Y2ThCo in Pnma; r2SCAN meta-GGA; unit cell volume (Z = 4): 429.8 Å³
TlBi2Se4 in R-3m, no. 166; r2SCAN+rVV10; unit cell volume (hexagonal axes, 21 atoms): 592.8 Å³
AgAuCu4I4Br4 in Imm2, no. 44; r2SCAN meta-GGA; unit cell volume (Z = 2): 828.2 Å³
Hg4ZnSe5 in I-4m2, no. 119; Stillinger-Weber (force field); unit cell volume: 539.5 Å³; number of formula units Z: 2; volume per atom: 26.97 Å³
BaRh2Ge4S6 in Pbca; r2SCAN meta-GGA; unit cell volume: 1042 Å³; number of atoms in the cell: 52
CaO2H2 in P21/c, no. 14; GGA-PBE; unit cell volume: 198.6 Å³; number of atoms in the cell: 20; volume per atom: 9.930 Å³
Mg2FeAlPO3 in P4/nmm, no. 129; r2SCAN meta-GGA; unit cell volume (Z = 2): 178.9 Å³
Ni3Sb in I4/mmm; r2SCAN meta-GGA; unit cell volume: 100.5 Å³; number of atoms in the cell: 8; volume per atom: 12.56 Å³
BaNi2Ge in Pmmn; r2SCAN meta-GGA; unit cell volume: 163.8 Å³; number of atoms in the cell: 8
BaGa2As2 in R-3m, no. 166; r2SCAN meta-GGA; unit cell volume (hexagonal axes): 390.7 Å³; number of formula units Z: 3
Ti2Ir2Cu2GaAl in P-4m2; r2SCAN meta-GGA; unit cell volume: 111.5 Å³; number of formula units Z: 1
VCoSi in F-43m, no. 216; PET-OMat-S (machine-learned potential); unit cell volume (Z = 4): 159.3 Å³; volume per atom: 13.28 Å³
Au7Cu2In2 in Immm, no. 71; r2SCAN meta-GGA; unit cell volume: 393.9 Å³; number of atoms in the cell: 22; volume per atom: 17.91 Å³
VRh in Pmma, no. 51; N12; unit cell volume: 159.3 Å³; number of formula units Z: 6
orthorhombic GdScO3; PET-OMat-S (machine-learned potential); unit cell volume (Z = 4): 255.9 Å³
Sn2Mo2CGe3 in Pmm2, no. 25; r2SCAN meta-GGA (remark: doubtful: it relaxed to a cell whose proportions differ from the given one's by over 8%); unit cell volume: 167.1 Å³; number of formula units Z: 1; volume per atom: 20.89 Å³
Hf5Te8 in C2/m; MACE-MPA-0 (machine-learned potential); unit cell volume: 754.2 Å³; number of atoms in the cell: 26; volume per atom: 29.01 Å³
BaFeAlH6 in P312, no. 149; r2SCAN meta-GGA; unit cell volume (9 atoms): 92.34 Å³; volume per atom: 10.26 Å³
Y12Co6Cu in Im-3, no. 204; r2SCAN meta-GGA; unit cell volume (38 atoms): 900.2 Å³; volume per atom: 23.69 Å³
KSrNbSbO6 in F-43m; MACE-MPA-0 (machine-learned potential); unit cell volume (Z = 4): 564.3 Å³
TaIr2RuSi2 in I4mm, no. 107; r2SCAN meta-GGA; unit cell volume (Z = 4): 328.2 Å³; volume per atom: 13.68 Å³
Zn3SnAs2Te2 in P-4m2; r2SCAN+rVV10; unit cell volume: 211.7 Å³; number of formula units Z: 1
ordered Ga0.5Al0.5P0.5Sb0.5 in P3m1, no. 156; PET-MAD-S 1.6 (machine-learned potential); unit cell volume (4 atoms): 99.08 Å³
ZrNb2Si3O12 in P1, no. 1; SevenNet-l3i5+D3(BJ) (machine-learned potential); unit cell volume: 291.4 Å³; number of atoms in the cell: 18